Nb<sub>3</sub>Cu (space group Cmmm) / PBEsol+DMFT / electronic heat capacity coefficient γ 8.508 mJ/(mol K²)